Calculated properties

wurtzite BeTe, beryllium-site copper, at the defect's most favorable μ limit; r2SCAN with HSE06 band edges (remark: further charges may be stable); formation energy (charge 0, Fermi level at VBM): 0.62 eV; formation energy (charge -1, Fermi level at VBM): 1.08 eV
8H-SiC (space group #186), carbon-site nitrogen, Wyckoff position 2b at (1/3, 2/3, 0.84), growth conditions that minimize the defect formation energy; r2SCAN with HSE06 band edges (remark: further charges may be stable); formation energy (charge +1, Fermi level at VBM): -1.30 eV; formation energy (charge 0, Fermi level at VBM): 1.30 eV
HgCd2O3 (space group R-3m), N on O's site, site 6c at 0 0 0.07, in equilibrium with the phases into which the crystal would decompose; r2SCAN with HSE06 band edges; formation energy (charge 0, Fermi level at VBM): 4.26 eV; formation energy (charge -1, Fermi level at VBM): 5.69 eV
Mg6TiO8 (space group #225), oxygen vacancy, crystallographic site 24e at (0.23, 0, 0), synthesis conditions most favoring the defect; r2SCAN with HSE06 band edges (remark: further charges may be stable); formation energy (charge +2, Fermi level at VBM): -4.73 eV; formation energy (charge +1, Fermi level at VBM): -1.72 eV; formation energy (charge 0, Fermi level at VBM): 2.31 eV
CuGa2AsTe2 (space group I-4m2), O on As's site, in the growth that favours it most; r2SCAN+rVV10 with HSE06 band edges; formation energy (charge -1, Fermi level at VBM): 2.70 eV; formation energy (charge -2, Fermi level at VBM): 3.87 eV; formation energy (charge -3, Fermi level at VBM): 4.97 eV
AsSe2 (space group #5), arsenic vacancy, Wyckoff 4c, x = 0.18, y = 0.91, z = 0.06, in the chemical potential limit that most favors the defect; r2SCAN+rVV10 with HSE06 band edges (remark: From another starting structure this defect rearranged the whole cell, so a lower form exists, its energies are upper limits, and its levels may be wrong); formation energy (charge +1, Fermi level at VBM): 0.49 eV; formation energy (charge 0, Fermi level at VBM): 1.53 eV; formation energy (charge -1, Fermi level at VBM): 1.86 eV
Rb2Mg5As4 (space group #63), arsenic-site germanium, 8f (0, 0.27, 0.1), growth conditions giving the lowest defect formation energy; r2SCAN+rVV10 with HSE06 band edges; formation energy (charge +1, Fermi level at VBM): 0.82 eV; formation energy (charge 0, Fermi level at VBM): 1.13 eV; formation energy (charge -1, Fermi level at VBM): 1.97 eV
BaSi4O9 (space group P-6c2), Al on Si's site, site 2c at 1/3 2/3 0, in the growth that favours it most; r2SCAN with HSE06 band edges (remark: further charges may be stable); formation energy (charge 0, Fermi level at VBM): 1.38 eV; formation energy (charge -1, Fermi level at VBM): 2.86 eV
orthorhombic GeS2 (space group Fdd2), interstitial H, in the growth that favours it most; r2SCAN+rVV10 with HSE06 band edges; formation energy (charge +1, Fermi level at VBM): -0.55 eV; formation energy (charge 0, Fermi level at VBM): 1.93 eV; formation energy (charge -1, Fermi level at VBM): 3.79 eV
Cu2HgIn2S5 (space group #8), mercury-on-indium antisite defect, Wyckoff position 2a at (0.79, 0, 0.81), chemical potentials most favourable to the defect; r2SCAN with HSE06 band edges; formation energy (charge 0, Fermi level at VBM): 0.51 eV; formation energy (charge -1, Fermi level at VBM): 0.54 eV
BaTb2S4 (space group #62), barium-site potassium, at the defect's most favorable μ limit; r2SCAN+rVV10 with HSE06 band edges (remark: further charges may be stable); formation energy (charge +1, Fermi level at VBM): 0.95 eV; formation energy (charge -1, Fermi level at VBM): 1.37 eV
SiSe2 (space group #14), silicon-site phosphorus, crystallographic site 4e at (0.36, 0.2, 0.36), synthesis conditions most favoring the defect; r2SCAN+rVV10 with HSE06 band edges; formation energy (charge +1, Fermi level at VBM): -0.78 eV; formation energy (charge 0, Fermi level at VBM): 0.84 eV; formation energy (charge -1, Fermi level at VBM): 2.75 eV